crystal & space group & case & functional & remark & result \\
\hline
Ga$_4$Pd$_3$Ca$_2$Si & P$\bar{4}$m2, No. 115 & - & r2SCAN meta-GGA & - & average Bader volume of Ca 13.9 Å^3; average Bader volume of Pd 23.2 Å^3; average Bader volume of Ga 17.1 Å^3; average Bader volume of Si 20.1 Å^3 \\
AlCu$_4$Sc$_2$La & R$\bar{3}$m, No. 166 & - & r2SCAN meta-GGA & - & unscreened plasma energy of the conduction electrons 2.63 eV; unscreened plasma energy (minimum over polarisation directions) 2.45 eV; lowest-energy plasmon 12.78 eV; negative of the ratio of the real to the imaginary part of the permittivity at 633 nm 0.81; solar absorptance α$_s$ (opaque) 39 %; visible transmittance T$_{vis}$ at a film thickness of 10 nm 41 % \\
AlGaZn$_2$Ca & Imm2, No. 44 & - & r2SCAN meta-GGA & - & spectral reflectance R(λ) at 450 nm 58 %; spectral reflectance R(λ) at 550 nm 54 %; spectral reflectance R(λ) at 633 nm 52 %; spectral reflectance R(λ) at 650 nm 51 % \\
NiCs$_2$Cl$_5$ & P4/mmm, No. 123 & - & r²SCANh & - & maximum on-site magnetic moment 0.98 Bohr magnetons; magnetization 0.00 T; energy gain of the FM state over the most stable alternative spin configuration -98 meV per magnetic atom \\
Al$_3$Pt$_2$Ru$_2$Ti & P4mm, No. 99 & - & DFT (PBEsol) & - & stiffness matrix element C33 391.3 GPa; stiffness matrix element C44 98.04 GPa; Poisson's ratio (Voigt–Reuss–Hill average) 0.310; longitudinal sound velocity v$_l$ (polycrystalline) 5.630 km/s; transverse acoustic velocity v$_T$ in polycrystalline form 2.956 km/s; Debye temperature from elastic constants 408.7 K \\
Tb$_3$WO$_9$B & P6$_3$, No. 173 & - & r2SCAN meta-GGA & 4f levels left out & energy above hull (E$_{hull}$) 3 meV per atom; mass density 8.11 g/cc; ΔH$_f$ (incl. SOC) -3.335 eV/atom \\
Ca9O2F14 & P-3 & - & r2SCAN meta-GGA & - & static dielectric constant κ 7.5 \\
Sn$_4$Pt$_4$Y$_3$ & Immm, No. 71 & - & r2SCAN meta-GGA & - & ω$_p$ 3.73 eV; Fermi-surface rms average of v$_F$ 5.50 ×10⁵ m/s; figure of merit ρ$_{0λ}$ 20.5 ×10⁻¹⁶ Ω m²; ω$_p$,min 2.46 eV; highest plasma frequency ω$_p$ in any direction 4.96 eV; product of bulk resistivity and mean free path (ρ$_{0λ}$) along the optimal axis 12.0 ×10⁻¹⁶ Ω m² \\
Cmcm NbB(010) on P-3m1 Mg3Nb6O11(01-12) & - & - & r²SCAN+rVV10 & this method failed a lab check: work of separation & work of separation 3.32 J/m² \\
TlLi$_2$SbBr$_6$ & R$\bar{3}$, No. 148 & - & HSE06 hybrid DFT & - & computed lowest direct bandgap 3.139 eV \\
CaBe2Ge2-type Pd$_2$SrSb$_2$(100) surface & - & slab thickness = 9.3 Å & r2SCAN meta-GGA & - & work function Φ 3.99 eV \\
In$_3$Nb$_{12}$Ta & Pmmm, No. 47 & - & r2SCAN meta-GGA & - & DOS(E$_F$) (with SOC) 1.07 per eV per atom \\
FeScC$_2$ & P6$_3$/mmc, No. 194 & - & r2SCAN meta-GGA & - & K$_0$ 182 GPa \\
CsGaS2-mC16 & C2/c & (130) surface & r²SCAN+rVV10 & - & γ$_{surf}$ 0.27 J/m² \\
V$_2$YGdO$_8$ & I$\bar{4}$m2, No. 119 & - & r2SCAN meta-GGA & - & lattice vibrational free energy at 50 K 71 meV per atom; lattice vibrational free energy at 100 K 70 meV per atom; lattice vibrational free energy at 200 K 60 meV per atom; lattice vibrational free energy at 298 K 43 meV per atom; lattice vibrational free energy at 600 K -43 meV per atom; lattice vibrational free energy at 1000 K -213 meV per atom \\
Sr$_5$N$_2$Se$_2$ & C2/m, No. 12 & - & r²SCAN+rVV10 & - & B/G ratio 2.09; longitudinal wave velocity 4.28 km/s; speed of sound (transverse waves) 2.31 km/s; average sound velocity 2.58 km/s; T$_{Debye}$ 259 K; lower limit of lattice thermal conductivity 0.56 W/(m K) \\